LiCu2PSe4 in I-4 was studied in HSE06+D3, where its total spin moment equals 0.00 μB per formula unit.

Gd24Ga7BO48 in Cm was studied in DFT-r2SCAN (remark: the magnetic order is undecided), where its M_tot per f.u. equals 28.0 Bohr magnetons.

Within PBE+D3(BJ), InVS2Se2 in P3m1 (remark: another spin order may be lower) is found to have a magnetic moment of 0.84 μB per formula unit.

Within DFT-r2SCAN, NaMg4As3 in P4/mmm is found to have a net moment per formula unit of 0.00 μB.

Within HSEsol, TiFePb2O6 in Fm-3m (remark: another spin order may be lower) is found to have a total spin moment of 2.01 μB/formula unit.

Within DFT-r2SCAN, TlLaBr6 in R3 is found to have a M_tot per f.u. of 0.00 Bohr magnetons.

Within AM05, CrPd2 in Fmmm is found to have a magnetic moment per formula unit of 0.00 μB.

Within r2SCAN+rVV10, Cs2S2O3·H2O in C2/m is found to have a magnetic moment of 0.00 μB per formula unit.

Within DFT-r2SCAN, RbCeHgO3 in Pmmn is found to have a total magnetic moment of 0.00 μB per formula unit.

Within DFT-HSE06, MnS2 in R-3m (remark: other calculations of this phase find no net moment) is found to have a magnetic moment per formula unit of 3.0 μB.

LiCaLaP2 in Cmc21 was studied in DFT-r2SCAN, where its total spin moment equals 0.00 μB per formula unit.

Ag6TeO12 in R-3 was studied in DFT-r2SCAN, where its net magnetisation equals 0.00 μB per formula unit.